ZnB₂P₂S (Cc) | r²SCANh | unit cell volume: 333.8 Å³ | number of formula units Z: 4 | volume per atom: 13.91 Å³
NbRuO₄ (Cmmm) | PET-OMat-S (machine-learned potential) | unit cell volume (Z = 2): 138.6 Å³
Sc3BiSe6 (P21/m) | DFT-r2SCAN | unit cell volume (Z = 2): 484.8 Å³ | volume per atom: 24.24 Å³
MgTlLiKSbSe₄ (R3m) | r²SCAN+rVV10 | unit cell volume (hexagonal axes): 716.9 Å³ | number of atoms in the cell: 27